DFT results

MnGa2Al6 [P-62m] by r2SCAN + SOC → hardness parameter κ 2.26, theoretical maximum energy product 10 kJ/m³, spin magnetisation 0.22 T